First-principles data

rhombohedral As1 Ni1 O2 (R-3m) / r2SCAN+U / energy above the convex hull: 308 meV per atom / density of states at the Fermi level: 0.21 per eV per atom / band value of the electronic specific heat coefficient: 2.00 mJ/(mol K²) / ρ: 6.01 g/cm3
MnNi2PdPt (P21/m) / DFT (r2SCAN) / energy above the convex hull: 98 meV per atom / atomisation energy per atom: 4.69 eV per atom / density of states at the Fermi level: 0.73 per eV per atom / band value of the electronic specific heat coefficient: 8.60 mJ/(mol K²) / ρ: 11.92 g/cm3 / formation energy per atom including spin-orbit coupling: -0.221 eV per atom
tetragonal B1 Fe6 Nb2 (I4/mmm) / DFT (r2SCAN) / energy above the convex hull: 312 meV per atom / atomisation energy per atom: 5.12 eV per atom / density of states at the Fermi level: 0.74 per eV per atom / band value of the electronic specific heat coefficient: 15.57 mJ/(mol K²) / ρ: 8.14 g/cm3
monoclinic Mn7 Zr6 (C2/m) / DFT (r2SCAN) / energy above the convex hull: 36 meV per atom / atomisation energy per atom: 4.47 eV per atom / density of states at the Fermi level: 0.95 per eV per atom / band value of the electronic specific heat coefficient: 29.0 mJ/(mol K²) / ρ: 6.62 g/cm3
rhombohedral Rh4 Si1 Zn3 (R-3m) / DFT (r2SCAN) / energy above the convex hull: 0.0 meV per atom / atomisation energy per atom: 4.51 eV per atom / density of states at the Fermi level: 0.28 per eV per atom / band value of the electronic specific heat coefficient: 5.20 mJ/(mol K²) / ρ: 10.14 g/cm3
orthorhombic Au4 La1 Sr1 (Immm) / DFT (r2SCAN) / energy above the convex hull: 7 meV per atom / atomisation energy per atom: 4.07 eV per atom / density of states at the Fermi level: 0.64 per eV per atom / band value of the electronic specific heat coefficient: 9.06 mJ/(mol K²) / ρ: 11.28 g/cm3 / formation energy per atom including spin-orbit coupling: -0.835 eV per atom
Mg5Ga12Al2 (C2/m) / DFT (r2SCAN) / energy above the convex hull: 107 meV per atom / atomisation energy per atom: 2.64 eV per atom / density of states at the Fermi level: 0.29 per eV per atom / band value of the electronic specific heat coefficient: 13.1 mJ/(mol K²) / ρ: 4.75 g/cm3
rhombohedral Ac1 Am1 N2 (R-3m) / DFT (r2SCAN) / energy above the convex hull: 88 meV per atom / atomisation energy per atom: 5.05 eV per atom / density of states at the Fermi level: 0.54 per eV per atom / band value of the electronic specific heat coefficient: 5.08 mJ/(mol K²) / ρ: 11.43 g/cm3 / formation energy per atom including spin-orbit coupling: -1.267 eV per atom